Simulation summary

| compound | space group | functional | result |
|---|---|---|---|
| tetragonal ordered Cd<sub>0.5</sub>Zn<sub>0.5</sub>S | P-4m2 | r²SCAN | elastic constant (C11) 108 GPa; elastic constant (C12) 36.1 GPa; elastic constant (C13) 59.5 GPa; elastic constant (C33) 92.1 GPa; elastic constant (C44) 33.5 GPa; elastic constant (C66) 13.9 GPa |
| triclinic C<sub>14</sub>H<sub>8</sub>Mn<sub>2</sub>N<sub>12</sub>W | P-1 | r2SCAN+rVV10 | elastic constant (C11) 45.9 GPa; elastic constant (C12) 15.6 GPa; elastic constant (C13) 14.7 GPa; elastic constant (C22) 35.0 GPa; elastic constant (C23) 2.4 GPa; elastic constant (C33) 54.0 GPa |
| C8H8Cu3Na2O16 | P-1 | r2SCAN+rVV10 | elastic constant (C44) 14.2 GPa; elastic constant (C55) 10.8 GPa; elastic constant (C66) 7.6 GPa; elastic constant (C14) 0.1 GPa; elastic constant (C15) -1.8 GPa; elastic constant (C16) -2.6 GPa |
| hexagonal Ti-Ni-Ir-Al compound Ti<sub>3</sub>NiIr<sub>2</sub>Al<sub>3</sub> | P-62m | r²SCAN | elastic constant (C11) 312 GPa; elastic constant (C12) 138 GPa; elastic constant (C13) 122 GPa; elastic constant (C33) 277 GPa; elastic constant (C44) 109 GPa |